Na3Ag3W2O6F6 (R-3), interstitial H by r²SCAN with HSE06 band edges → zero-phonon transition energy for hole capture by the q = -1 defect 2.35 eV, structural relaxation energy after a defect of charge -1 captures a hole 1.21 eV, peak photon energy emitted if hole capture by the -1 charge state is radiative 1.15 eV, PL FWHM (300 K, hole capture, initial charge -1) 0.62 eV
wolframite-type MgMoO4 (P2/c), Mo vacancy by r²SCAN with HSE06 band edges → zero-phonon transition energy for hole capture by the q = -2 defect 2.80 eV, structural relaxation energy after a defect of charge -2 captures a hole 1.34 eV, average phonon energy ⟨ħω⟩ for hole trapping at a defect of charge -2 29 meV, lower limit of the Huang-Rhys parameter for hole capture at q = -2 46.4, classical barrier ΔEb for non-radiative hole capture in the -2 charge state 0.40 eV, peak photon energy emitted if hole capture by the -2 charge state is radiative 1.46 eV
orthorhombic Tm3B5O12 (Pmna, No. 53), V_{B}, lattice site 8i, frac. coords [0.2, 0.47, 0.15] by r²SCAN with HSE06 band edges → zero-phonon line for electron capture in charge state -2 4.54 eV, average phonon energy ⟨ħω⟩ for electron trapping at a defect of charge -2 72 meV, luminescence band maximum for radiative capture of an electron by the defect with charge -2 3.49 eV
hexagonal yttrium indium oxide (P63cm, No. 185), N_{O}, 4b site (1/3, 2/3, 0.24) by HSE06 → zero-phonon transition energy for hole capture by the q = -1 defect 1.93 eV, structural relaxation energy after a defect of charge -1 captures a hole 1.20 eV, average phonon energy ⟨ħω⟩ for hole trapping at a defect of charge -1 45 meV, lower limit of the Huang-Rhys parameter for hole capture at q = -1 26.9, classical barrier ΔEb for non-radiative hole capture in the -1 charge state 0.11 eV, peak photon energy emitted if hole capture by the -1 charge state is radiative 0.72 eV
monoclinic Mg4ZnO5 (magnesium zinc oxide) (C2/m, No. 12), V_{Mg}, lattice site 4i, frac. coords [0.2, 0, 0.8] by r²SCAN with HSE06 band edges → zero-phonon line for electron capture in charge state -1 3.75 eV, reorganization energy for electron capture by the q = -1 defect 0.85 eV, average phonon energy ⟨ħω⟩ for electron trapping at a defect of charge -1 71 meV, S (Huang–Rhys, lower bound) for e⁻ capture at q = -1 12.0, classical barrier for electron capture by multiphonon emission at a center of charge -1 2.46 eV, luminescence band maximum for radiative capture of an electron by the defect with charge -1 2.89 eV
defect chalcopyrite zinc thiogallate, F_{S} by r²SCAN with HSE06 band edges → zero-phonon transition energy for hole capture by the q = -1 defect 2.19 eV, structural relaxation energy after a defect of charge -1 captures a hole 1.26 eV, average phonon energy ⟨ħω⟩ for hole trapping at a defect of charge -1 20 meV, lower limit of the Huang-Rhys parameter for hole capture at q = -1 64.2, classical barrier ΔEb for non-radiative hole capture in the -1 charge state 0.17 eV, peak photon energy emitted if hole capture by the -1 charge state is radiative 0.93 eV
triclinic Sr2Sc2(B2O5)(BO3)2 (P-1, No. 2), V_{O}, lattice site 2i, frac. coords [0.04, 0.24, 0.56] by r²SCAN with HSE06 band edges → zero-phonon transition energy for hole capture by the q = 0 defect 3.49 eV, structural relaxation energy after a defect of charge 0 captures a hole 1.57 eV, average phonon energy ⟨ħω⟩ for hole trapping at a defect of charge 0 88 meV, lower limit of the Huang-Rhys parameter for hole capture at q = 0 17.7, classical barrier ΔEb for non-radiative hole capture in the 0 charge state 0.59 eV, peak photon energy emitted if hole capture by the 0 charge state is radiative 1.92 eV
orthorhombic Be2PN3 (Cmc21, No. 36), Cu_{Be} by r²SCAN with HSE06 band edges → zero-phonon line for electron capture in charge state 0 3.46 eV, reorganization energy for electron capture by the q = 0 defect 0.62 eV, average phonon energy ⟨ħω⟩ for electron trapping at a defect of charge 0 99 meV, S (Huang–Rhys, lower bound) for e⁻ capture at q = 0 6.2, classical barrier for electron capture by multiphonon emission at a center of charge 0 3.27 eV, luminescence band maximum for radiative capture of an electron by the defect with charge 0 2.84 eV
double perovskite Sr2DyNbO6, Dy_{Nb} by r²SCAN with HSE06 band edges (remark: further charges may be stable) → zero-phonon line for electron capture in charge state -1 3.57 eV, reorganization energy for electron capture by the q = -1 defect 0.90 eV, average phonon energy ⟨ħω⟩ for electron trapping at a defect of charge -1 48 meV, S (Huang–Rhys, lower bound) for e⁻ capture at q = -1 18.6, classical barrier for electron capture by multiphonon emission at a center of charge -1 1.98 eV, luminescence band maximum for radiative capture of an electron by the defect with charge -1 2.67 eV
Bi3GaS6 (Cmc21), Ga vacancy by r²SCAN+rVV10 with HSE06 band edges (remark: further charges may be stable) → zero-phonon transition energy for hole capture by the q = +2 defect 1.34 eV
orthorhombic UO2Cl2 (uranyl chloride) (Pnma, No. 62), Cl_{i} by r²SCAN with HSE06 band edges (remark: further charges may be stable) → zero-phonon transition energy for hole capture by the q = -1 defect 1.88 eV
tetragonal CaMg3SiN4 (I41/a, No. 88), C_{N}, Wyckoff site 16f, x = 0.05, y = 0.43, z = 0.7 by r²SCAN with HSE06 band edges → zero-phonon line for electron capture in charge state 0 2.04 eV, reorganization energy for electron capture by the q = 0 defect 0.76 eV, average phonon energy ⟨ħω⟩ for electron trapping at a defect of charge 0 68 meV, S (Huang–Rhys, lower bound) for e⁻ capture at q = 0 11.2, classical barrier for electron capture by multiphonon emission at a center of charge 0 0.55 eV, luminescence band maximum for radiative capture of an electron by the defect with charge 0 1.29 eV